Computed values

## Mg2PtAuGa (space group C2/c)
DFT (PBEsol) results
density of states within about 0.4 eV of the Fermi level: 0.306 states/eV per atom
shear modulus (Hill average): 44.03 GPa
Young's modulus (Hill average): 115.1 GPa
highest zone-centre vibration of the computed cell: 285.7 cm⁻¹
Poisson's ratio (Hill average): 0.308
longitudinal speed of sound in a polycrystal: 4.098 km/s